Simulation summary

We ran r²SCAN on TiRhSn (Cm) and found that its 5p orbital population per Sn atom (occupied states) is 3.0 and its mean energy of the filled tin 5p states measured from the valence band edge is -3.10 eV.

We ran r²SCAN on NiLaP₂ (Pnma, #62) and found that its total magnetic moment per atom is 0.00 Bohr magnetons per atom.

We ran PBEsol+D3(BJ) on BeCsBrCl₂ (Cc, #9) and found that its CBM effective mass is 0.40 m_e.

We ran r²SCAN+rVV10 on Th₂N₂Te(101) deposited on Li₂S(111) and found that its ideal work of separation is 1.06 J/m², its shortest nearest-neighbour distance across the interface is 1.91 angstrom and its potential step due to the interface dipole is -0.06 eV.

We ran HSE06 + SOC on ordered ZnGe₀.₅Si₀.₅As₂ (I4̄, #82) and found that its intrinsic a-axis conductivity per unit relaxation time (σ_a/τ) at T = 900 K is 0.0015 ×10¹⁸ per Ω m s and its relaxation-time-normalized electrical conductivity of the undoped crystal parallel to the c axis at 900 K is 0.0016 ×10¹⁸ per Ω m s.

We ran HSE06 on F substituting for O (site 2 of 4) in SiO2 (Pmma) (1 in 24) (remark: doubtful: the cell's symmetry or starting geometry may have kept it from a lower structure) and found that its unit cell dimension a is 5.254 angstrom, its lattice constant b is 7.498 angstrom, its lattice parameter c is 7.959 angstrom, its ⟨d⟩ from the doped site to its 2 NNs is 1.854 angstrom and its atomic volume change ΔΩ/Ω_0 is -1.298 %.

When Ni₃C(011̄2) deposited on PdCu₃(111) is calculated with r²SCAN+rVV10, the ideal work of separation is 3.84 J/m², the shortest nearest-neighbour distance across the interface is 2.37 angstrom and the work function difference (Ni₃C minus PdCu₃) is -0.0321 eV.

When a silver pyrosulfate(100) slab (P1̄, #2) (outermost layer O, subsurface O, O and 2 Ag, from the bulk band edges) is calculated with r²SCAN, the surface IP is 6.97 eV.